InSe/PtTeS van der Waals heterostructure; r2SCAN+rVV10; interlayer adhesion energy 13.76 meV/Å^2; interlayer distance 3.312 angstrom; interface dipole potential step -0.197 eV
GeH/Mo0.75W0.25Te2 van der Waals heterostructure; r2SCAN+rVV10; interlayer adhesion energy 9.88 meV/Å^2; interlayer distance 2.902 angstrom; interface dipole potential step 0.004 eV
GaGeTe/ZrNCl van der Waals heterostructure; r2SCAN+rVV10; interlayer adhesion energy 12.1 meV/Å^2; interlayer distance 3.63 angstrom; interface dipole potential step 0.0599 eV
SnSe on GeBi2Te4; r2SCAN+rVV10 (remark: unreliable, as it has next to no gap); interlayer adhesion energy 19.6 meV/Å^2; interlayer distance 3.34 angstrom; interface dipole potential step -0.0720 eV